Computed values

| formula | symmetry | method | result |
|---|---|---|---|
| bismuth tin selenide Bi6SnSe10 | R-3m | r2SCAN+rVV10 | rms atomic displacement of bismuth per Cartesian direction at 0 K 0.037 Å; rms atomic displacement of tin per Cartesian direction at 0 K 0.045 Å; rms atomic displacement of selenium per Cartesian direction at 0 K 0.045 Å |
| lanthanum ruthenium germanide LaRuGe | P4/nmm | r2SCAN meta-GGA | rms atomic displacement of lanthanum per Cartesian direction at 0 K 0.037 Å; rms atomic displacement of ruthenium per Cartesian direction at 0 K 0.036 Å; rms atomic displacement of germanium per Cartesian direction at 0 K 0.040 Å |
| strontium vanadium oxide Sr2V2O7 | P-1 | r2SCAN meta-GGA | rms atomic displacement of strontium per Cartesian direction at 0 K 0.042 Å; rms atomic displacement of vanadium per Cartesian direction at 0 K 0.040 Å; rms atomic displacement of oxygen per Cartesian direction at 0 K 0.063 Å |
| iridium fluoride IrF3 | R-3c | r2SCAN meta-GGA | rms atomic displacement of iridium per Cartesian direction at 0 K 0.028 Å; rms atomic displacement of fluorine per Cartesian direction at 0 K 0.058 Å |
| lanthanum magnesium rhodium oxide La2MgRhO6 | P2_1/c | r2SCAN meta-GGA | rms atomic displacement of lanthanum per Cartesian direction at 0 K 0.034 Å; rms atomic displacement of magnesium per Cartesian direction at 0 K 0.047 Å; rms atomic displacement of rhodium per Cartesian direction at 0 K 0.029 Å; rms atomic displacement of oxygen per Cartesian direction at 0 K 0.058 Å |
| zirconium rhodium phosphide ZrRhP | Pnma | r2SCAN meta-GGA | rms atomic displacement of zirconium per Cartesian direction at 0 K 0.033 Å; rms atomic displacement of rhodium per Cartesian direction at 0 K 0.034 Å; rms atomic displacement of phosphorus per Cartesian direction at 0 K 0.043 Å |
| ZrGeSe3S | Cmc21 | r2SCAN+rVV10 | rms atomic displacement of zirconium per Cartesian direction at 0 K 0.037 Å; rms atomic displacement of germanium per Cartesian direction at 0 K 0.042 Å; rms atomic displacement of selenium per Cartesian direction at 0 K 0.043 Å; rms atomic displacement of sulfur per Cartesian direction at 0 K 0.054 Å |
| CuSeO3 | P2_1/c | r2SCAN+rVV10 | rms atomic displacement of copper per Cartesian direction at 0 K 0.043 Å; rms atomic displacement of selenium per Cartesian direction at 0 K 0.038 Å; rms atomic displacement of oxygen per Cartesian direction at 0 K 0.060 Å |
| Cu3SbSe4 | I-42m | r2SCAN meta-GGA | rms atomic displacement of copper per Cartesian direction at 0 K 0.053 Å; rms atomic displacement of antimony per Cartesian direction at 0 K 0.039 Å; rms atomic displacement of selenium per Cartesian direction at 0 K 0.044 Å |
| Mg(ClO3)2·2H2O | P2_1/c | r2SCAN+rVV10 | rms atomic displacement of magnesium per Cartesian direction at 0 K 0.057 Å; rms atomic displacement of hydrogen per Cartesian direction at 0 K 0.150 Å; rms atomic displacement of chlorine per Cartesian direction at 0 K 0.051 Å; rms atomic displacement of oxygen per Cartesian direction at 0 K 0.072 Å |
| zirconium nitride Zr3N4 | R-3m | r2SCAN meta-GGA | rms atomic displacement of zirconium per Cartesian direction at 0 K 0.035 Å; rms atomic displacement of nitrogen per Cartesian direction at 0 K 0.054 Å |
| chromium tin oxide CrSnO4 | P2_1/c | r2SCAN+U | rms atomic displacement of chromium per Cartesian direction at 0 K 0.036 Å; rms atomic displacement of tin per Cartesian direction at 0 K 0.030 Å; rms atomic displacement of oxygen per Cartesian direction at 0 K 0.052 Å |
| CaTaSbO6 | P-31c | r2SCAN meta-GGA | rms atomic displacement of calcium per Cartesian direction at 0 K 0.049 Å; rms atomic displacement of tantalum per Cartesian direction at 0 K 0.030 Å; rms atomic displacement of antimony per Cartesian direction at 0 K 0.031 Å; rms atomic displacement of oxygen per Cartesian direction at 0 K 0.055 Å |
| yttrium ruthenium oxide Y3RuO7 | Amm2 | r2SCAN meta-GGA | rms atomic displacement of yttrium per Cartesian direction at 0 K 0.037 Å; rms atomic displacement of ruthenium per Cartesian direction at 0 K 0.030 Å; rms atomic displacement of oxygen per Cartesian direction at 0 K 0.058 Å |
| lithium fluoride LiF | Fm-3m | r2SCAN meta-GGA | rms atomic displacement of lithium per Cartesian direction at 0 K 0.083 Å; rms atomic displacement of fluorine per Cartesian direction at 0 K 0.059 Å |
| rock-salt LaS | Fm-3m | r2SCAN+rVV10 | rms atomic displacement of lanthanum per Cartesian direction at 0 K 0.036 Å; rms atomic displacement of sulfur per Cartesian direction at 0 K 0.049 Å |
| tantalum sulfide Ta2S | Pbcm | r2SCAN meta-GGA | rms atomic displacement of tantalum per Cartesian direction at 0 K 0.028 Å; rms atomic displacement of sulfur per Cartesian direction at 0 K 0.045 Å |
| Cu2CdSnTe4 | I-42m | r2SCAN+rVV10 | rms atomic displacement of copper per Cartesian direction at 0 K 0.054 Å; rms atomic displacement of cadmium per Cartesian direction at 0 K 0.047 Å; rms atomic displacement of tin per Cartesian direction at 0 K 0.040 Å; rms atomic displacement of tellurium per Cartesian direction at 0 K 0.041 Å |
| SrRuO4 | I41/a | r2SCAN meta-GGA | rms atomic displacement of strontium per Cartesian direction at 0 K 0.042 Å; rms atomic displacement of ruthenium per Cartesian direction at 0 K 0.039 Å; rms atomic displacement of oxygen per Cartesian direction at 0 K 0.067 Å |
| intermetallic Mg2Rh | I4/mmm | r2SCAN meta-GGA | rms atomic displacement of magnesium per Cartesian direction at 0 K 0.056 Å; rms atomic displacement of rhodium per Cartesian direction at 0 K 0.039 Å |
| stibnite (Sb2S3) | - | r2SCAN+rVV10 | rms atomic displacement of antimony per Cartesian direction at 0 K 0.044 Å; rms atomic displacement of sulfur per Cartesian direction at 0 K 0.056 Å |
| K2(HF)4(HF2)F | P2_1/c | r2SCAN meta-GGA | rms atomic displacement of potassium per Cartesian direction at 0 K 0.066 Å; rms atomic displacement of hydrogen per Cartesian direction at 0 K 0.132 Å; rms atomic displacement of fluorine per Cartesian direction at 0 K 0.084 Å |
| Ruddlesden-Popper Sr3Fe2O7 | - | r2SCAN+U | rms atomic displacement of strontium per Cartesian direction at 0 K 0.038 Å; rms atomic displacement of iron per Cartesian direction at 0 K 0.035 Å; rms atomic displacement of oxygen per Cartesian direction at 0 K 0.060 Å |
| barium hafnium fluoride Ba3HfF10 | Cmcm | r2SCAN meta-GGA | rms atomic displacement of barium per Cartesian direction at 0 K 0.038 Å; rms atomic displacement of hafnium per Cartesian direction at 0 K 0.030 Å; rms atomic displacement of fluorine per Cartesian direction at 0 K 0.066 Å |
| calcium magnesium arsenide CaMg5As4 | P-3m1 | r2SCAN meta-GGA | rms atomic displacement of calcium per Cartesian direction at 0 K 0.053 Å; rms atomic displacement of magnesium per Cartesian direction at 0 K 0.061 Å; rms atomic displacement of arsenic per Cartesian direction at 0 K 0.043 Å |
| RbCaBr3 | Pnma | r2SCAN+rVV10 | rms atomic displacement of rubidium per Cartesian direction at 0 K 0.061 Å; rms atomic displacement of calcium per Cartesian direction at 0 K 0.054 Å; rms atomic displacement of bromine per Cartesian direction at 0 K 0.058 Å |
| barium silver platinum oxide Ba2AgPtO6 | I4/m | r2SCAN meta-GGA | rms atomic displacement of silver per Cartesian direction at 0 K 0.037 Å; rms atomic displacement of barium per Cartesian direction at 0 K 0.039 Å; rms atomic displacement of platinum per Cartesian direction at 0 K 0.028 Å; rms atomic displacement of oxygen per Cartesian direction at 0 K 0.065 Å |
| TmAl3 | Pm-3m | r2SCAN meta-GGA | rms atomic displacement of thulium per Cartesian direction at 0 K 0.030 Å; rms atomic displacement of aluminum per Cartesian direction at 0 K 0.054 Å |
| La3CrWO6S3 | P6_3/m | r2SCAN meta-GGA | rms atomic displacement of lanthanum per Cartesian direction at 0 K 0.034 Å; rms atomic displacement of chromium per Cartesian direction at 0 K 0.040 Å; rms atomic displacement of tungsten per Cartesian direction at 0 K 0.027 Å; rms atomic displacement of oxygen per Cartesian direction at 0 K 0.056 Å; rms atomic displacement of sulfur per Cartesian direction at 0 K 0.049 Å |
| sodium aluminum hydride NaAlH4 | I4_1/a | r2SCAN meta-GGA | rms atomic displacement of sodium per Cartesian direction at 0 K 0.077 Å; rms atomic displacement of aluminum per Cartesian direction at 0 K 0.064 Å; rms atomic displacement of hydrogen per Cartesian direction at 0 K 0.151 Å |
| α-YSF | - | r2SCAN meta-GGA | rms atomic displacement of yttrium per Cartesian direction at 0 K 0.037 Å; rms atomic displacement of sulfur per Cartesian direction at 0 K 0.047 Å; rms atomic displacement of fluorine per Cartesian direction at 0 K 0.060 Å |